Formula	Space group	Case	experimental value	Method	Result
Al₂MgKP₃	P4₂/mmc	-	-	HSE	computed minimum vertical gap between the valence and conduction bands 1.35 eV
LaBa₂N₂	R-3m	-	-	r2SCAN+rVV10	total magnetic moment per atom 0.00 Bohr magnetons per atom
B2 RuGa	Pm-3m	+1% biaxial strain in the (110) plane	-	LDA	computed band gap 0.00 eV
zinc-blende ZnSe	F-43m	+1% uniaxial strain along [001]	unstrained ZnSe (F-43m): band gap 2.58 eV (298 K)	HSE06@PBE	computed lowest direct bandgap 2.339 eV
HgPd₃CsO₂	R-3m	-	-	r²SCAN	total magnetic moment per atom 0.00 Bohr magnetons per atom
CoNaKO₃	P2₁	-	-	r2SCAN+U	total magnetic moment per atom 0.00 Bohr magnetons per atom
Ti2GaAl	P4/mmm	+2.25% biaxial strain in the (001) plane	-	GGA-PBEsol	V/N 15.8 Å^3/atom
Mn3Co7Ni2Ge4	R-3m	-	-	r²SCAN	total magnetic moment per atom 1.27 Bohr magnetons per atom
manganolangbeinite (K₂Mn₂S₃O₁₂)	-	-	density 3.057 g/cm³ (langbeinite type, X-ray density)	r2SCAN+U+rVV10	mass density 3.11 g cm⁻³; formation energy with respect to competing phases 6 meV/atom
β-plumbic oxide	P4₂/mnm	-	optical gap 1.7 eV (β)	r2SCAN+rVV10	computed band gap 0.00 eV
MoO2	Fd-3m	-	MoO2 (P21/c): formation enthalpy -588.9 kJ/mol (298 K)	r²SCAN	E_form -1.69 eV per atom
SrLiAs	P6₃/mmc	-	-	r2SCAN+rVV10	E_form -1.22 eV per atom
Ru₂Ta₃Si₃	Cmcm	-	-	GGA-PBE	E_form -0.58 eV per atom
antifluorite disodium selenide	-	-	-	GGA-PBEsol	VRH shear modulus G 15.23 GPa; VRH Young's modulus 38.00 GPa; elastic constant C11 45.75 GPa; elastic constant C12 14.83 GPa; elastic constant C44 15.07 GPa
InAu₃	Pmmn	-	-	linear response in r2SCAN	electron-phonon coupling constant λ (r2SCAN) 0.61
BiAuNa	F-43m	-	-	r2SCAN+rVV10	total magnetic moment per atom 0.00 Bohr magnetons per atom
ZnGeO3	Cm	on the lattice of ZnSnO3	-	GGA-PBEsol	DOS at the Fermi level 0.071 states/eV per atom
ThBiTe	Cmcm	-	-	r2SCAN+rVV10, for the best-conducting or the mean polarisation	photon energy at which the interband ε2 reaches 1 for the best-conducting or the mean polarization 0.44 eV; lowest plasmon energy for the electric field along the most conductive direction or averaged over directions 15.04 eV
HfMnCsAsS₂	Cmcm	-	-	r²SCAN	V/N 26.1 Å^3/atom
plumbous iodide	-	ultrathin sheet, parallel-stacked bilayer with I directly above non-interfacial I	-	PBE+D3(BJ)	bilayer E_bind per unit area 0.192 J m⁻²
Ge3SSeTe	P3m1	-2.25% biaxial strain in the (11-20) plane	-	GGA-PBE	strain energy 6.201 meV/atom; avg. in-plane stress (+ = tension) -1.949 GPa
SrCuN	Pnma	-	-	r²SCAN	mass density 5.15 g cm⁻³; formation energy with respect to competing phases -45 meV/atom; energy of cohesion 4.04 eV per atom
tetraaluminium tricarbide	Fd-3m	-	-	r²SCAN	Wulff-averaged surface energy 2.25 J m⁻²; equilibrium morphology flatness 1; elongation ratio of the Wulff shape 1; sphericity of the equilibrium crystal shape 0.95; formation energy of a 5 nm nanoparticle -0.009 eV per atom
hafnium zirconate	P2₁/m	-	-	r²SCAN	total magnetic moment per atom 0.00 Bohr magnetons per atom